Simulation summary

- NiPtCuAl (space group Pmmm), on the lattice of AgPtCuAl: DFT (PBEsol) electronic DOS in a window of about ±0.2 eV centered on the Fermi energy 0.294 states/eV per atom, avg. Fermi velocity v_F 4.054 10⁵ m/s, largest atomic spin magnetic moment 0.000 μ_B
- MgTi4O8 (space group F-43m), (001) surface, 8.4 Å film: DFT (PBEsol) electronic DOS in a window of about ±0.2 eV centered on the Fermi energy 0.456 states/eV per atom
- NbV₅C₂As₂ (space group Amm2, #38): DFT (PBEsol) (remark: doubtful) electronic DOS in a window of about ±0.2 eV centered on the Fermi energy 0.717 states/eV per atom
- In2Al3P3Sb2 (space group R3m), on the lattice of Ga2Al3P3Sb2: DFT (LDA) electronic DOS in a window of about ±0.2 eV centered on the Fermi energy 0.085 states/eV per atom
- LaGaGe (space group P6/mmm, #191): vdW-DF-C09 electronic DOS in a window of about ±0.2 eV centered on the Fermi energy 0.293 states/eV per atom
- Ge₂Sn₄SiC (space group Amm2, #38), +1.6% uniaxial strain along [100]: DFT (PBEsol) electronic DOS in a window of about ±0.2 eV centered on the Fermi energy 0.228 states/eV per atom, E_strain 1.183 meV atom⁻¹, uniaxial stress (tension positive) 1.000 GPa
- Sc2HfCu (space group P4/mmm), (110) surface, 4.4 Å film: DFT (r2SCAN) electronic DOS in a window of about ±0.2 eV centered on the Fermi energy 1.185 states/eV per atom
- WTaTiC₃ (space group P6̄, #174): r2SCAN+SOC electronic DOS in a window of about ±0.2 eV centered on the Fermi energy 0.863 states/eV per atom
- Ti5Fe4Ni (space group P4/mmm): DFT (PBEsol) electronic DOS in a window of about ±0.2 eV centered on the Fermi energy 0.727 states/eV per atom, Hill-averaged shear modulus G_H 77.41 GPa, E_VRH 205.9 GPa, second-order elastic constant C11 353.6 GPa, second-order elastic constant C12 103.9 GPa, second-order elastic constant C13 157.5 GPa
- NiTe, sheet, two layers, parallel, Te over a deeper Te: DFT (r2SCAN) electronic DOS in a window of about ±0.2 eV centered on the Fermi energy 0.735 states/eV per atom
- VAl₅ (space group P6₃22, #182), (101̄0) surface plane, 4.2 Å film: r2SCAN+D3(BJ) electronic DOS in a window of about ±0.2 eV centered on the Fermi energy 0.491 states/eV per atom, largest atomic spin magnetic moment 2.449 μ_B
- Nb₂MoIr (space group Fm3̄m, #225): MVS electronic DOS in a window of about ±0.2 eV centered on the Fermi energy 0.763 states/eV per atom, avg. Fermi velocity v_F 3.973 10⁵ m/s